First-principles data

| Compound | Space group | System | Method | Remark | Result |
|---|---|---|---|---|---|
| Zn2Ag3Ca | No. 194 | - | r2SCAN | - | daylight transmittance of a 10 nm film 36 %; hyperbolic bandwidth 0.00 eV; mean interband ε″ (800–2500 nm) 29 |
| Ta2S | No. 129 | - | rVV10 | - | ΔH_f -0.61 eV per atom |
| NbTi2O | No. 65 | - | r2SCAN with the coupling to phonons | - | linear specific heat coefficient at the r2SCAN level 5.11 mJ/(mol K²) |
| Al4PAs2Sb | I-4 | - | TM | - | ΔH_f -0.32 eV per atom |
| Ag3YF6 | No. 167 | - | r2SCAN | - | in-plane (ab) electron effective mass 0.64 m_e; electron mass parallel to the c-axis 0.90 m_e |
| LaBi6O20P4 | No. 2 | - | r2SCAN shifted to the HSE06 gap | - | calculated blueshift of the absorption onset from the bandgap 0.67 eV; photon energy hν at the 10 per micron onset of direct absorption 4.62 eV; photovoltaic efficiency limit of a 0.5 μm film from direct optical transitions 14.3 % |
| Ce3Sb2N2 | No. 12 | - | r2SCAN | - | m_e* 8.00 m_e |
| KAuI4O12(100) surface | No. 5 | a half-occupied layer of O termination above a half-occupied layer of O and I | r2SCAN | - | calculated band gap energy at the crystal face 2.44 eV |
| Sn5MgO6 | No. 99 | - | HSE06@PBE | - | calculated bandgap energy 0.91 eV |
| Mg2SiSe4 | Pnma | Eu on Mg's site, site 4c at 0.23 0.25 0.49, in the growth that favours it most | r2SCAN with HSE06 band edges | - | midgap formation energy 0.71 eV |
| Ga4Nb2Ti(101) surface | No. 139 | 12.6-Å-thick slab | r2SCAN | - | surface formation energy 1.64 J m-2 |
| Ta3ZrC4 | No. 139 | neutral carbon vacancy (V_C) (next to 5 Ta and 1 Zr), relative to the pure elements, supercell of 40 atoms | OFR2 | doubtful: it includes the strain energy of another functional's geometry | formation enthalpy 0.74 eV |
| AuRh2La4 | No. 122 | - | r2SCAN | - | EFG V_zz (La) -5.56 ×10²¹ V/m²; η of the EFG at La 0.74; modulus of the lanthanum nuclear quadrupole coupling e²Qq/h 27.7 MHz; max. NQR freq. (La) 5.59 MHz; EFG V_zz (Rh) -16.0 ×10²¹ V/m²; η of the EFG at Rh 0.62 |
| Ag4KCsTe2Se | No. 12 | - | r2SCAN+rVV10 | - | magnetization M 0.00 Bohr magnetons per atom |
| Te (tellurium) | No. 148 | 1 GPa | HSE06 | - | lowest zone-center optical phonon frequency (negative if imaginary) 64.61 cm-1 |
| PtLaO3 | No. 57 | - | r2SCAN | - | rms atomic displacement of lanthanum per Cartesian direction at 0 K 0.034 Å; rms atomic displacement of platinum per Cartesian direction at 0 K 0.029 Å; rms atomic displacement of oxygen per Cartesian direction at 0 K 0.058 Å |
| Zn2SiTe4 | No. 111 | - | r2SCAN+rVV10 | - | monolayer IP 5.56 eV; single-layer electron affinity 4.11 eV; vertical distance between the top and bottom atoms of a layer 2.99 Å; layer strain upon isolation from the bulk -3.0 %; center-to-center distance between adjacent layers in the bulk 5.27 Å; minimum interlayer atom–atom distance 3.87 Å |
| CrB-type molybdenum monoboride | - | (001) biaxial strain, ε = -1.6% | PBEsol | without LO-TO splitting | top zone-centre optical mode 683 cm-1 |
| NpNiAg2O6 | No. 148 | - | HSE06 | - | maximum absolute local magnetic moment on Ni (atomic-sphere integration) 1.62 μ_B; maximum absolute local magnetic moment on Np (atomic-sphere integration) 0.34 μ_B; maximum absolute local magnetic moment on Ag (atomic-sphere integration) 0.15 μ_B; maximum absolute local magnetic moment on O (atomic-sphere integration) 0.14 μ_B |
| Sn4Pd2Rh2La3 | No. 71 | - | r2SCAN | - | number of 4d electrons per palladium atom in filled states 9.3; centre of gravity of the occupied Pd 4d states with respect to the Fermi energy -3.07 eV; number of 5s electrons per tin atom in filled states 1.3; centre of gravity of the occupied Sn 5s states with respect to the Fermi energy -7.75 eV; number of 5p electrons per tin atom in filled states 2.8; centre of gravity of the occupied Sn 5p states with respect to the Fermi energy -2.57 eV |
| La15Ge9O | P63mc | - | r2SCAN | - | electron count per formula unit in the interstitial region 0.24 |
| InTi8 | No. 139 | - | PBEsol | without LO-TO splitting | top zone-centre optical mode 261 cm-1 |
| MnNaSb | No. 129 | - | r2SCAN | - | m_h (∥ ab) 0.44 m_e; hole effective mass along the c axis 4.9 m_e |
| bixbyite indium sesquioxide | - | carbon–germanium defect pair (C_O–Ge_In) | r2SCAN | at or just beyond a band edge in HSE06 | transition level ε(3+/0) measured from the VBM 1.83 eV |
| Bi5O7F | No. 2 | - | HSE06 | - | calculated band gap of the monolayer 3.91 eV |
| RhCa7Sr24O32 | No. 6 | - | r2SCAN | - | ΔH_f -2.90 eV per atom |
| Na3TaS4 (sodium tetrathiotantalate) | No. 215 | - | SOGGA | without LO-TO splitting | top zone-centre optical mode 430 cm-1 |
| CrTlBr4 | No. 15 | - | r2SCAN+U+rVV10 | - | density of states effective mass for electrons 3.1 m_e; conduction band effective density of states N_c at 300 K 1.4e+20 cm^-3; energy difference from the first conduction band to the next with the same spin 0.04 eV; energy of the opposite-spin conduction band minimum above the CBM 1.44 eV; hole effective mass 1.2 m_e; m_dh* 3.1 m_e |
| C14H11NO3S | P-1 | - | r2SCAN+rVV10 | - | number of 2p electrons per carbon atom in filled states 2.7; normalized first moment of the occupied C 2p projected density of states about the VBM -5.01 eV; number of 1s electrons per hydrogen atom in filled states 0.6; normalized first moment of the occupied H 1s projected density of states about the VBM -6.18 eV; number of 2p electrons per oxygen atom in filled states 4.7; normalized first moment of the occupied O 2p projected density of states about the VBM -3.89 eV |
| Na2Li2BaP2 | R-3m | - | r2SCAN | - | ΔH_f -0.82 eV per atom |
| CrV2Nb3 | No. 65 | (001) biaxial strain, ε = +1.2% | PBEsol | - | lowest zone-center optical phonon frequency (negative if imaginary) 118.7 cm-1 |
| Eu/AlN (0001) stack | - | - | r2SCAN | - | interfacial energy γ 1.14 J m-2 |